First-principles data

DFT (r2SCAN) predicts that AuPt<sub>4</sub> (space group Immm, orthorhombic) has a reflectance (450 nm) of 68 %, a reflectance (550 nm) of 74 %, a reflectance (633 nm) of 77 % and a reflectance (650 nm) of 77 %.